Formula	Space group	Theory	Volume of the unit cell [Å³]	Number of atoms in the cell	Volume per atom [Å³]
Ca₃Pd₄Ge₄	Immm, #71	DFT-r2SCAN	447.9	22	20.36